DFT results

rock salt tantalum monoxide | SevenNet-0 (machine-learned potential) | volume of the unit cell (Z = 4) 91.56 Å³ | volume per atom 11.44 Å³
rhombohedral La<sub>2</sub>CCl (No. 166) | r²SCAN | volume of the unit cell (hexagonal axes) 284.2 Å³ | number of formula units Z 3
orthorhombic LaAgO<sub>3</sub> (No. 40) | GGA-PBEsol | volume of the unit cell 292.9 Å³ | number of atoms in the cell 20 | volume per atom 14.65 Å³
CVMo (P3m1) | PET-OMat-S (machine-learned potential) | volume of the unit cell 106.0 Å³ | number of atoms in the cell 9
rhombohedral FrBaF<sub>3</sub> (No. 161) | PBE0+SOC | volume of the unit cell (hexagonal axes, Z = 6) 772.1 Å³ | volume per atom 25.74 Å³
monoclinic KHPO<sub>3</sub>F (No. 14) | r2SCAN+rVV10 | volume of the unit cell 367.1 Å³ | number of formula units Z 4 | volume per atom 13.11 Å³
orthorhombic CuCdVO<sub>4</sub> (No. 63) | r²SCAN | volume of the unit cell 349.2 Å³ | number of atoms in the cell 28
hexagonal ZrNb<sub>2</sub>N<sub>3</sub> (No. 187) | PET-OMAD-S (machine-learned potential) | volume of the unit cell 130.1 Å³ | number of atoms in the cell 12
tetragonal TaW<sub>2</sub> (No. 139) | PET-OMAD-S (machine-learned potential) | volume of the unit cell (6 atoms) 97.74 Å³
monoclinic InHf<sub>2</sub>Zr<sub>3</sub>N<sub>4</sub> (No. 12) | r²SCAN | volume of the unit cell (Z = 2) 291.0 Å³
Ba2SrTeO6 (R-3) | r2SCAN+rVV10 | volume of the unit cell (hexagonal axes) 471.6 Å³ | number of formula units Z 3
Ni2W2Si3Ge (P4mm) | GAM | volume of the unit cell (8 atoms) 100.4 Å³
orthorhombic RhIr<sub>2</sub>Sn<sub>3</sub> (No. 62) | r²SCAN | volume of the unit cell 460.8 Å³ | number of formula units Z 4
cubic BaCuAs (No. 198) | r²SCAN | volume of the unit cell (Z = 4) 301.4 Å³
trigonal GaAlAs<sub>2</sub> (No. 156) | PBEsol+D3(BJ) | volume of the unit cell 88.65 Å³ | number of formula units Z 1
Ca8Nb7O19(AsO7)(O2)3 (P1) | r²SCAN | volume of the unit cell (Z = 1) 666.7 Å³ | volume per atom 13.89 Å³
rhombohedral KHTa<sub>2</sub>O<sub>6</sub> (No. 146) | GGA-PBE | volume of the unit cell (hexagonal axes) 446.2 Å³ | number of atoms in the cell 30 | volume per atom 14.87 Å³
rhombohedral GeSiCSn (No. 160) | rev-vdW-DF2 | volume of the unit cell (hexagonal axes, Z = 6) 438.9 Å³
rhombohedral Na<sub>2</sub>CaSnCl<sub>6</sub> (No. 146) | B3LYP+SOC | volume of the unit cell (hexagonal axes) 856.3 Å³ | number of formula units Z 3
tetragonal Zn<sub>15</sub>Be<sub>16</sub>SnSe<sub>32</sub> (No. 82) | B3LYP | volume of the unit cell (Z = 2) 2685 Å³ | volume per atom 20.98 Å³
tetragonal CrCo<sub>5</sub> (No. 123) | MEAM (force field) | volume of the unit cell 66.90 Å³ | number of formula units Z 1 | volume per atom 11.15 Å³
Hf12O23 (Cm) | r²SCAN | volume of the unit cell (Z = 2) 1004 Å³
hexagonal CuNi (No. 187) | MACE-MPA-0 (machine-learned potential) | volume of the unit cell 22.74 Å³ | number of atoms in the cell 2 | volume per atom 11.37 Å³
CaCoGe (Pnma) | r²SCAN | volume of the unit cell 220.8 Å³ | number of formula units Z 4